{"formula": "Zr3Pd3Bi4", "sg": "I-43d, No. 220", "xc": "r2SCAN shifted to the HSE06 gap", "optical absorption coefficient for vertical transitions at a wavelength of 589 nm [per μm]": 89, "ideal solar cell efficiency η (thickness L = 0.5 μm, direct absorption) [%]": 21.1}
{"formula": "Cd3ZnS2Te2", "sg": "P3m1", "case": "at 4.5 GPa", "xc": "hybrid DFT (HSE06)", "calculated Eg [eV]": 1.0}
{"formula": "Ba2NiSi3", "sg": "P-62m", "xc": "DFT (r2SCAN)", "compression modulus [GPa]": 53}
{"formula": "Zr2Pt2Ag", "sg": "P4/mbm, No. 127", "xc": "DFT (r2SCAN)", "imaginary part of the interband dielectric function at 0.5 eV": 65, "imaginary part of the interband dielectric function at 0.75 eV": 47, "imaginary part of the interband dielectric function at 1 eV": 29, "imaginary part of the interband dielectric function at 1.25 eV": 23, "imaginary part of the interband dielectric function at 1.5 eV": 19, "imaginary part of the interband dielectric function at 2 eV": 15}
{"formula": "LiTl2LuBr6", "sg": "P21/c, No. 14", "xc": "r2SCAN+rVV10", "mean atomic volume [Å3/atom]": 30}
{"formula": "BaCdAsF", "sg": "P4/nmm, No. 129", "case": "hole transport", "xc": "HSE06 + SOC", "maximum PF/τ at 300 K [×10¹⁰ W/(m K² s)]": 8.3, "maximum PF/τ at 600 K [×10¹⁰ W/(m K² s)]": 25, "maximum PF/τ at 900 K [×10¹⁰ W/(m K² s)]": 42}
{"formula": "Li8TaNb7O24", "sg": "R3", "case": "F on O's site, site 9b at 0.02 0.67 0.22, in the growth that favours it most", "xc": "r2SCAN with HSE06 band edges", "remark": "further charges may be stable", "E_form at the VBM (q = +1) [eV]": -3.34}
{"formula": "TiW2Sb", "sg": "P42/mmc", "xc": "SevenNet-0 (machine-learned potential)", "minimum optical phonon frequency ω_min at the Γ point (imaginary modes negative) [cm⁻¹]": 63.48}
{"formula": "Pd5Ag", "sg": "Pmmn, No. 59", "xc": "DFT (r2SCAN)", "Pd 4d PDOS at EF (states/eV/Pd atom)": 1.22, "Ag 4d PDOS at EF (states/eV/Ag atom)": 0.16}
{"formula": "Y2Se3", "sg": "P-3m1", "xc": "DFT (LDA)", "remark": "without LO-TO splitting", "highest phonon wavenumber at q = 0 (without LO–TO splitting) [cm⁻¹]": 212}
{"formula": "RhTe2", "sg": "Pnma", "xc": "DFT (PBEsol)", "net magnetic moment μ [μB per atom]": 0.0}
{"formula": "Sc3AgGa12", "sg": "P4/mmm", "xc": "DFT (r2SCAN)", "unscreened intraband plasma energy [eV]": 5.40, "minimum unscreened plasma energy over polarizations [eV]": 4.32, "lowest plasmon frequency [eV]": 14.35, "−ε′/ε″ (633 nm)": 0.56, "percentage of solar radiation absorbed by an opaque slab [%]": 26, "luminous transmittance of a 10 nm thick film [%]": 11}
{"formula": "MgTiHgGa", "sg": "Pmmm, No. 47", "xc": "PET-OMat-S (machine-learned potential)", "compression modulus [GPa]": 81}
{"formula": "V3CoRu2", "sg": "P4/mmm, No. 123", "xc": "DFT (r2SCAN)", "reflectance at a wavelength of 450 nm [%]": 63, "reflectance at a wavelength of 550 nm [%]": 64, "reflectance at a wavelength of 633 nm [%]": 62, "reflectance at a wavelength of 650 nm [%]": 61}
{"formula": "Bi2In4S9", "sg": "P-3c1, No. 165", "case": "sulfur on the bismuth site", "xc": "r2SCAN with HSE06 band edges", "ZPL (e⁻ capture at q = 0) [eV]": 1.23, "E_rel (e⁻ capture at q = 0) [eV]": 0.40, "emission peak energy for radiative electron capture in charge state 0 [eV]": 0.83, "PL FWHM (300 K, electron capture, initial charge 0) [eV]": 0.35}
{"formula": "In7N2P4As", "sg": "R3m", "case": "-2.25% uniaxial strain along [11-20]", "xc": "hybrid DFT (HSE06)", "calculated Eg [eV]": 0.3}
{"formula": "CeNi2P2", "sg": "I4/mmm, No. 139", "xc": "DFT (r2SCAN)", "imaginary part of the interband dielectric function at 0.5 eV": 45, "imaginary part of the interband dielectric function at 0.75 eV": 64, "imaginary part of the interband dielectric function at 1 eV": 42, "imaginary part of the interband dielectric function at 1.25 eV": 29, "imaginary part of the interband dielectric function at 1.5 eV": 22, "imaginary part of the interband dielectric function at 2 eV": 16}
{"formula": "Bi2ZnO4", "sg": "C2/m, No. 12", "xc": "r2SCAN+rVV10", "energy above hull (E_hull) [meV per atom]": 84, "cohesion energy [eV/atom]": 3.95, "calculated density [g/cm³]": 8.77, "E_form (SOC) [eV/atom]": -1.236}
{"formula": "Ga2V2O7 (0 1 0)", "sg": "C2/m, No. 12", "case": "slab thickness = 8.5 Å", "xc": "DFT (PBEsol)", "E_vac − EF [eV]": 4.7}
{"formula": "BaAl", "sg": "R-3m", "xc": "r2SCAN+rVV10", "energy above hull (E_hull) [meV per atom]": 28, "cohesion energy [eV/atom]": 3.23, "calculated density [g/cm³]": 3.26, "measured": "BaAl (phase not stated): density = 3.924 g/cm³ (X-ray density)"}
{"formula": "CrP2O7", "sg": "P21, No. 4", "xc": "hybrid DFT (HSE06)", "calculated direct band gap [eV]": 2.10}
{"formula": "Nb2Pd4Au3", "sg": "C2/m, No. 12", "xc": "DFT (r2SCAN)", "elastic modulus c44 [GPa]": 106, "elastic modulus c55 [GPa]": 57.5, "elastic modulus c66 [GPa]": 101, "elastic modulus c15 [GPa]": 16.8, "elastic modulus c25 [GPa]": 1.0, "elastic modulus c35 [GPa]": -15.0}
{"formula": "Ca2NiCuH6", "sg": "Fm-3m", "xc": "DFT (r2SCAN)", "smallest eigenvalue of the plasma frequency tensor [eV]": 4.40, "second-highest principal plasma energy divided by the highest": 1, "α_sol (flat surface) [%]": 53, "daylight transmittance at a film thickness of 200 nm [%]": 0.00, "−ε′/ε″ (555 nm)": 0.00, "optical reflectivity at a wavelength of 555 nm [%]": 39}
{"formula": "CuGaxB1−xS2 (x = 0.125)", "sg": "I-42d, No. 122", "case": "randomly mixed alloy", "xc": "DFT (r2SCAN)", "heat of formation [eV/atom]": -0.5}
{"formula": "Li4SrCaSi2O8", "sg": "Pbcm, No. 57", "xc": "DFT (r2SCAN)", "average Bader volume of Li [Å^3]": 2.9, "average Bader volume of Sr [Å^3]": 16.1, "average Bader volume of Ca [Å^3]": 11.9, "average Bader volume of Si [Å^3]": 2.8, "average Bader volume of O [Å^3]": 15.9}
{"formula": "ScZr2N3", "sg": "Immm, No. 71", "xc": "DFT (PBEsol)", "minimum optical phonon frequency ω_min at the Γ point (imaginary modes negative) [cm⁻¹]": 190.8, "e-ph coupling constant": 0.481, "electronic MFP λe (T = 300 K) [nm]": 8.645}
{"formula": "FePtCl6·6H2O", "sg": "P-1", "xc": "r2SCAN+U+rVV10", "iron site moment [μB]": 3.51}
{"formula": "P43212 Y2Ge2O7 (100)/I4/mcm TlInTe2 (110) interface", "xc": "r2SCAN+rVV10", "shortest interfacial contact distance [angstrom]": 2.19}
{"formula": "monoclinic Rb2KInF6", "case": "n-type carriers", "xc": "HSE06 + SOC", "S (300 K, doping 1e+18 cm⁻³) [μV/K]": -418, "S (300 K, doping 1e+19 cm⁻³) [μV/K]": -226, "S (300 K, doping 1e+20 cm⁻³) [μV/K]": -76}
{"formula": "Ta2MoN5", "sg": "P21/c", "xc": "DFT (r2SCAN)", "heat of formation [eV/atom]": -0.9}
{"formula": "TiIr2Al", "sg": "Fm-3m, No. 225", "xc": "PET-OMat-S (machine-learned potential)", "mean atomic volume [Å3/atom]": 15}
{"formula": "Im-3m Na (110)/I4/mcm Ta5Ge3 (101) interface", "xc": "r2SCAN+rVV10", "ideal work of separation (W_sep) [J/m2]": 1.26, "shortest interfacial contact distance [angstrom]": 2.87, "work function difference (Na minus Ta5Ge3) [eV]": -1.39}